trigonal NbMnBr₆ (P312) was studied in r2SCAN+U+rVV10, where its cell volume V equals 232.6 Å³, its number of atoms in the cell equals 8 and its volume per atom equals 29.07 Å³.
Within PBEsol, rhombohedral LiKCsSb (R3m) (remark: doubtful: two programs disagree under PBEsol) is found to have a cell volume V (hexagonal axes, 12 atoms) of 486.6 Å³ and a volume per atom of 40.55 Å³.
Within r²SCAN, Mo2RhPt (Pmm2) is found to have a cell volume V of 59.16 Å³ and a number of formula units Z of 1.
Within r2SCAN+rVV10, rhombohedral ZnCdHg₂Br₈ (R3m) is found to have a cell volume V (hexagonal axes) of 1012 Å³ and a number of atoms in the cell of 36.
Within PBEsol, orthorhombic CdAu₂SiS₄ (Pmn2₁) is found to have a cell volume V of 342.6 Å³ and a number of formula units Z of 2.
Within PBEsol, trigonal MgBaLi₂P₂O₈ (P3̄) is found to have a cell volume V (14 atoms) of 155.4 Å³.
Within r²SCAN, HfTiHg (P4/nmm) is found to have a cell volume V of 119.4 Å³, a number of atoms in the cell of 6 and a volume per atom of 19.89 Å³.
monoclinic TaHf₂SSe₅ (Cm) was studied in rVV10, where its cell volume V (18 atoms) equals 435.1 Å³ and its volume per atom equals 24.17 Å³.
cubic cadmium fluoride was studied in r2SCAN+D4, where its cell volume V equals 156.7 Å³ and its number of atoms in the cell equals 12.
Within rVV10, monoclinic NiPdTe₄ (P2/m) is found to have a cell volume V of 150.3 Å³ and a number of atoms in the cell of 6.
Within r2SCAN+U, trigonal K₂VP₂O₈ (P3̄) is found to have a cell volume V of 189.2 Å³ and a number of atoms in the cell of 13.
Within r²SCAN, monoclinic ZrSc₃N (C2/m) is found to have a cell volume V of 2291 Å³, a number of atoms in the cell of 120 and a volume per atom of 19.09 Å³.